Computed values

r2SCAN meta-GGA run on Cu₂GaF₆(100) surface (space group Pnnm), top layer 2 F, then F finished: moment within spheres of topmost atoms (Cu) = 0.42 μB
r2SCAN meta-GGA run on alpha-MnAs (space group P63/mmc), (10-12) surface, ending in As over 2 Mn finished: moment within spheres of topmost atoms (Mn) = 3.98 μB
r²SCAN+U run on MnSb2O6 (space group P-31m), (10-12) surface, ending in O over Sb finished: moment within spheres of topmost atoms (Mn) = 4.15 μB
r²SCAN+U run on Ba3MnSn2O9 (space group P-3m1), (0001) surface, ending in half a plane of Mn over BaO3 finished: moment within spheres of topmost atoms (Mn) = 2.38 μB
r2SCAN meta-GGA run on KNaGdNbO₅(001) surface (space group P4/nmm), top layer a half layer of K, then O finished: moment within spheres of topmost atoms (Gd) = 6.89 μB
r2SCAN meta-GGA run on Ba₂CuF₆(110) surface (space group Cmce), top layer F, then Ba finished: moment within spheres of topmost atoms (Cu) = 0.75 μB
r²SCAN+U run on MgFeAlO4 (space group P4122), (110) surface, ending in half a plane of Mg over FeAlO3 finished: moment within spheres of topmost atoms (Fe) = 3.85 μB
r²SCAN+rVV10 run on NiTeF₂(301̄) surface (space group P2/c), top layer F, then NiTe finished: moment within spheres of topmost atoms (Ni) = 1.65 μB
r2SCAN meta-GGA run on GdP₅(100) surface (space group P2₁/m), top layer a half layer of Gd, then 3 P, 2 P, 2 P, 3 P, 2 Gd and 3 P finished: moment within spheres of topmost atoms (Gd) = 6.98 μB
r2SCAN meta-GGA run on CrThS₃(100) surface (space group Pnma), top layer 2 S, then Th and S finished: moment within spheres of topmost atoms (Cr) = 3.26 μB
r2SCAN meta-GGA run on ZnIrF₆(0001) surface (space group R3̄), top layer a half layer of Zn, then 3 F finished: moment within spheres of topmost atoms (Ir) = 0.48 μB
r2SCAN meta-GGA run on Sc₃FeSi₃(001) surface (space group C2/m), top layer ScSi, then Sc finished: moment within spheres of topmost atoms (Fe) = 1.75 μB
r²SCAN+U run on Ba₆Mn₅O₁₆(001) surface (space group Cmce), top layer a half layer of O, then Mn finished: moment within spheres of topmost atoms (Mn) = 2.35 μB
r2SCAN meta-GGA run on FeCoGe₄(110) surface (space group Cmmm), top layer a half layer of Co, then Ge finished: moment within spheres of topmost atoms (Co) = 1.02 μB, moment within spheres of topmost atoms (Fe) = 1.09 μB
r2SCAN meta-GGA run on gadolinium dihydride(111) surface (space group Fm3̄m), top layer H, then Gd finished: moment within spheres of topmost atoms (Gd) = 6.91 μB
r2SCAN meta-GGA run on YTiGe (space group I4/mmm), (101) surface, ending in half a plane of Ti over Y finished: moment within spheres of topmost atoms (Ti) = 1.27 μB
r2SCAN meta-GGA run on CrNb₄S₈(0001) surface (space group P6₃/mmc), top layer a half layer of Cr, then 4 S finished: moment within spheres of topmost atoms (Cr) = 3.55 μB
r²SCAN+U run on Sr₂MnTeO₆(001) surface (space group I4/m), top layer a half layer of Sr, then O finished: moment within spheres of topmost atoms (Mn) = 3.98 μB
r2SCAN meta-GGA run on CaLa₅In₃(101̄1) surface (space group P6̄2m), top layer a half layer of LaIn, then La finished: moment within spheres of topmost atoms (La) = 0.04 μB
r2SCAN meta-GGA run on Cu₂MnAl Heusler alloy(110) surface (space group Fm3̄m), top layer Cu₂MnAl, then Cu₂MnAl finished: moment within spheres of topmost atoms (Mn) = 4.10 μB
r²SCAN+U run on double perovskite NiMnIn₂O₆(010) surface, top layer O, then O and InO finished: moment within spheres of topmost atoms (Ni) = 1.63 μB, moment within spheres of topmost atoms (Mn) = 2.63 μB
r²SCAN+rVV10 run on CsSmMnSe₃(010) surface (space group Cmcm), top layer Cs, then 2 Se (remark: 4f moments left out) finished: moment within spheres of topmost atoms (Mn) = 4.21 μB
r²SCAN+U run on BaGdFe₂O₅(001) surface (space group Pmma), top layer a half layer of Ba₂O₂, then Fe finished: moment within spheres of topmost atoms (Fe) = 3.67 μB, moment within spheres of topmost atoms (Gd) = 6.88 μB
r2SCAN meta-GGA run on Co₃Pt₅(100) surface (space group P4/mmm), top layer a half layer of Co₂Pt₂, then CoPt₃ finished: moment within spheres of topmost atoms (Co) = 2.22 μB, moment within spheres of topmost atoms (Pt) = 0.16 μB
r2SCAN meta-GGA run on WFeB(210) surface (space group Pnma), top layer B, then W finished: moment within spheres of topmost atoms (Fe) = 2.34 μB
r2SCAN meta-GGA run on SrRuF₆(11̄0) surface (space group P1̄), top layer F, then F and F finished: moment within spheres of topmost atoms (Ru) = 1.16 μB